## Cu2AlGaS4 in I-4, 1 + 1 superlattice
mBJ results
strong optical absorption onset E_onset at 10 μm⁻¹: 2.840 eV
reflectance R at λ = 589 nm: 20.70 %
real part of the complex refractive index at 589 nm: 2.669
k (589 nm): 0.044
real part of the complex refractive index at 193 nm: 2.644
k (193 nm): 1.476